Simulation summary

rhombohedral SbAgF₄ (#166); DFT-PBE; unit-cell volume (hexagonal axes, Z = 3): 283.6 Å³; volume per atom: 15.75 Å³
TiInN2 (P4/mmm); DFT (LDA); unit-cell volume: 43.42 Å³; number of atoms in the cell: 4
K2WCl6 (Fm-3m); DFT-r2SCAN; unit-cell volume (36 atoms): 933.7 Å³
HfZrNi12Sb2 (I4/mmm); DFT-r2SCAN; unit-cell volume: 404.2 Å³; number of formula units Z: 2; volume per atom: 12.63 Å³
MoRh7 (P-6m2); DFT-r2SCAN; unit-cell volume (Z = 1): 111.1 Å³
Be4SbAsN6 (Cm); DFT-r2SCAN; unit-cell volume: 220.3 Å³; number of atoms in the cell: 24; volume per atom: 9.178 Å³
monoclinic ZnCu₂As₂ (#5); r2SCAN+rVV10; unit-cell volume (160 atoms): 2906 Å³
trigonal Hf₉MgCa₂N₃ (#164); DFT-r2SCAN; unit-cell volume (15 atoms): 280.4 Å³